Computed values

DFT (r2SCAN) run on Mn2Ir2Al (I4/mmm) finished: volume of the conventional unit cell (Z = 2) = 139.1 Å³
DFT-PBE run on ordered Ta0.5Nb0.5Co3 (P-6m2) finished: volume of the conventional unit cell (8 atoms) = 95.73 Å³